Calculated properties

With DFT (r2SCAN), we obtain for sodium calcium oxide (Na₇Ca₅O₄) [R3̄m, No. 166] a unit cell volume (hexagonal axes) of 1150 Å³ and a number of atoms in the cell of 48.

With DFT (PBEsol), we obtain for PdNiSn4 [P4/mmm] a cell volume V of 126.5 Å³ and a number of formula units Z of 1.

Calculations on face-centered cubic zirconium with hybrid DFT (HSE06) yield a unit cell volume (4 atoms) of 93.53 Å³.

With PET-OMat-S (machine-learned potential), we obtain for Li₅GeP₃ [C2/c, No. 15] a volume of the conventional unit cell of 600.9 Å³ and a number of atoms in the cell of 36.

Calculations on ErAgW2O8 [C2/m] with hybrid DFT (HSE06) yield a volume of the conventional unit cell of 605.3 Å³ and a number of formula units Z of 4.

Calculations on the Sr-Au-Zn compound SrAu₂Zn₂ [P4/nmm, No. 129] with PET-OMAD-S (machine-learned potential) yield a cell volume V of 207.1 Å³ and a number of formula units Z of 2.

Calculations on BiEuSr₂Na₃As₂ [Amm2, No. 38] with r²SCAN+rVV10 yield a cell volume (Z = 2) of 506.3 Å³ and a volume per atom of 28.13 Å³.

Calculations on the Au-In compound Au₂In [P6₃/mmc, No. 194] with PET-OMAD-S (machine-learned potential) yield a cell volume V of 111.9 Å³ and a number of formula units Z of 2.

With SevenNet-0 (machine-learned potential), we obtain for nickel aluminum antimonide (Ni₁₂AlSb₃) [P4/mmm, No. 123] a volume of the conventional unit cell of 200.1 Å³ and a number of atoms in the cell of 16.

With DFT (r2SCAN), we obtain for the Ti-Mo-Co-Ni compound Ti₂MoCo₆Ni₃ [R3m, No. 160] a conventional cell volume (hexagonal axes) of 410.0 Å³ and a number of formula units Z of 3.

Calculations on BaZn2Si2O7 [Cmcm] with MACE-MPA-0 (machine-learned potential) yield a cell volume of 700.8 Å³, a number of formula units Z of 4 and a volume per atom of 14.60 Å³.

With DFT (PBEsol), we obtain for platinum molybdenum oxide (PtMoO₄) [P2/c, No. 13] a cell volume of 131.3 Å³ and a number of atoms in the cell of 12.

With DFT (r2SCAN), we obtain for Na2CdF4 [Pbam] a unit cell volume of 187.9 Å³, a number of formula units Z of 2 and a volume per atom of 13.42 Å³.

Calculations on LaCu7Zn5 [Imm2] with DFT (r2SCAN) yield a cell volume (26 atoms) of 372.6 Å³.

Calculations on GaAlIn₄P₂As₄ [Cm, No. 8] with DFT (PBEsol) yield a volume of the unit cell of 609.7 Å³ and a number of formula units Z of 2.

Calculations on GdAs [Fm-3m] with DFT (r2SCAN) yield a conventional cell volume of 204.1 Å³ and a number of atoms in the cell of 8.

With DFT (r2SCAN), we obtain for V2Re [P-3m1] a unit cell volume of 40.80 Å³ and a number of formula units Z of 1.

Calculations on Al3Ni [Pm-3m] with PBE+SOC yield a unit cell volume (Z = 1) of 56.92 Å³.

Calculations on NiPt [P2] with MEAM (force field) yield a unit cell volume of 104.8 Å³ and a number of atoms in the cell of 8.

Calculations on Gd2AgZn [P4/mmm] with DFT (PBEsol) yield a unit cell volume of 91.01 Å³ and a number of formula units Z of 1.

With rev-vdW-DF2, we obtain for 2H-tungsten ditelluride [P6₃/mmc, No. 194] a unit cell volume of 159.3 Å³ and a number of formula units Z of 2.

Calculations on PbFCl-type barium fluorobromide with DFT (r2SCAN) yield a unit cell volume (Z = 2) of 153.0 Å³ and a volume per atom of 25.50 Å³.

With MS2, we obtain for calcium rhodium aluminum silicide (CaRhAl₄Si₂) [P4/mmm, No. 123] a unit cell volume (Z = 1) of 141.3 Å³ and a volume per atom of 17.67 Å³.

Calculations on ThOs2 [Fd-3m] with DFT (r2SCAN) yield a volume of the conventional unit cell of 455.3 Å³, a number of formula units Z of 8 and a volume per atom of 18.97 Å³.

With rev-vdW-DF2, we obtain for cadmium tin copper oxide (Cd₂SnCuO₄) [Imm2, No. 44] a cell volume V (16 atoms) of 244.0 Å³.

Calculations on AlGaAsSb [R3m, No. 160] with r²SCAN+D3(BJ) yield a volume of the unit cell (hexagonal axes) of 305.3 Å³ and a number of formula units Z of 3.

With DFT (r2SCAN), we obtain for the Th-Co-Sn compound ThCoSn [P6̄2m, No. 189] a volume of the conventional unit cell of 189.0 Å³, a number of formula units Z of 3 and a volume per atom of 21.00 Å³.

With EAM (force field), we obtain for the Co-Pt-Ni compound CoPtNi [Imm2, No. 44] a cell volume (Z = 2) of 71.97 Å³.

With DFT (r2SCAN), we obtain for SrSb₂Te₄ [P2₁/m, No. 11] a unit cell volume of 546.8 Å³ and a number of atoms in the cell of 14.

Calculations on aluminum gallium magnesium oxide (AlGaMgO₄) [R3m, No. 160] with DFT (PBE) yield a unit cell volume (hexagonal axes) of 223.3 Å³ and a number of atoms in the cell of 21.

With SevenNet-l3i5 (machine-learned potential), we obtain for LaAuGa [P63/mmc] a unit cell volume (Z = 2) of 146.8 Å³ and a volume per atom of 24.46 Å³.

Calculations on L10 GaTi with DFT (PBEsol) yield a unit cell volume (Z = 1) of 30.16 Å³.